Simulation summary

crystal  space group  functional  result
InAl4As4Sb  I-4m2  GFN1-xTB (tight binding)  mean atomic volume 23.2 Å³/atom
MnAl2SeS3  P1  r2SCAN shifted to the HSE06 gap  n(0) 2.18; electronic part of the relative permittivity (εel) 4.75; refractive index at 589 nm 2.26; optical anisotropy Δn in the long-wavelength limit 0.025; Δn at 589 nm 0.028; Abbe number (νd) 21